With DFT (r2SCAN), we obtain for Ga₂HgSe₃ in Pmma (temperature: 300, grain: 20) a c-axis lattice thermal conductivity at room temperature from the Boltzmann transport equation with r2SCAN of 0.49 W/mK. Calculations on beta-gallia in C2/m (temperature: 300) with DFT (r2SCAN) yield a c-axis lattice thermal conductivity at room temperature from the Boltzmann transport equation with r2SCAN of 17.06 W/mK. Experimentally, it has a thermal conductivity of 21 W/(m K) (β). Calculations on silver aluminum ditelluride in I4̄2d (temperature: 300) with r2SCAN+rVV10 yield a c-axis lattice thermal conductivity at room temperature from the Boltzmann transport equation with r2SCAN of 1.43 W/mK. With DFT (r2SCAN), we obtain for WBeN₂ in R3m (temperature: 300) a c-axis lattice thermal conductivity at room temperature from the Boltzmann transport equation with r2SCAN of 37.41 W/mK. Calculations on ZnSiSb₂ in I4̄2d (temperature: 300) with r2SCAN+rVV10 yield a c-axis lattice thermal conductivity at room temperature from the Boltzmann transport equation with r2SCAN of 20.63 W/mK. With r2SCAN+rVV10, we obtain for CdTlRbS₃ in Cc (temperature: 300) a c-axis lattice thermal conductivity at room temperature from the Boltzmann transport equation with r2SCAN of 0.32 W/mK.